First-principles data

r2SCAN meta-GGA gives Ti3TaRh (C2/m) a colour parameter L* of 81, a CIE 1976 a* coordinate of 1, a CIELAB b* of 5 and a metric chroma C*_ab of 5. r2SCAN meta-GGA gives BHf5N4 (I4/m) a ħω_p of 6.09 eV, a v_F,rms of 8.75 ×10⁵ m/s, a ρ_0λ product of 12.0 ×10⁻¹⁶ Ω m², a ħω_p,min of 5.63 eV, a maximum Drude plasma frequency of 6.93 eV and a ρλ along the most favorable axis of 9.43 ×10⁻¹⁶ Ω m². r2SCAN meta-GGA predicts that Au4HgP10 (R3m) has a bare intraband plasma frequency ħω_p of 2.86 eV, a lowest of the three principal unscreened plasma energies of 2.79 eV, an energy of the lowest-lying plasmon of 16.43 eV, an opaque-surface solar absorptance α_sol of 61 %, a VLT (10 nm film) of 42 % and a hyperbolic window width of 0.00 eV. r2SCAN meta-GGA gives Ga2O4Pb (Ama2) a ratio of bulk to shear moduli (K/G) of 1.95, a longitudinal wave velocity of 4.18 km s⁻¹, a shear sound velocity of 2.30 km s⁻¹, a mean acoustic wave velocity of 2.57 km s⁻¹, a characteristic Debye temperature Θ of 309 K and a theoretical minimum κ_L of 0.80 W/mK. rVV10 gives Hf2TiS2Se4 (P3m1) (-4.5% biaxial strain in the (0001) plane) a cell volume per atom of 22.1 Å^3/atom. r2SCAN+U and HSE06 predicts that MnO24P6Ti3V2 (R3) has an ion-clamped dielectric constant of 3.50, an ionic contribution to the dielectric constant of 7.11, a refractive index of 1.87, a birefringence of 0.140, a below-gap reflectance of 0.092 and an electronic polarisability of 48.0 Å³ per formula unit. r2SCAN meta-GGA predicts that BaIn9Ir2 (P6/mmm) has a density of states at the Fermi level of 0.16 per eV per atom. HSE06 hybrid DFT gives NaPZn (P4/nmm) a calculated min. direct gap of 1.77 eV and a calculated band gap in the presence of spin-orbit coupling of 1.76 eV. r2SCAN+rVV10 predicts that AuBa8Bi5 (I-4) has a NN Ba–Bi separation of 3.48 angstrom and a NN Ba–Au separation of 3.57 angstrom. r2SCAN-L gives Y2ZnGa (Amm2) a calculated band-gap energy of 0.00 eV. r2SCAN meta-GGA predicts that BaGaO6Te (P-31c) has a main component V_zz of the EFG tensor at Ba of -9.93 ×10²¹ V/m², an EFG asymmetry parameter η at the Ba site of 0.00, a Ba quadrupolar coupling constant C_Q (absolute value) of 56.7 MHz, a highest ν_NQR(Ba) of 28.3 MHz, a main component V_zz of the EFG tensor at Ga of 1.32 ×10²¹ V/m² and an EFG asymmetry parameter η at the Ga site of 0.00. r2SCAN meta-GGA predicts that BRh4Si (C2/c) has an interband contribution to ε_2 at 3 eV of 11 and an interband contribution to ε_2 at 5 eV of 10.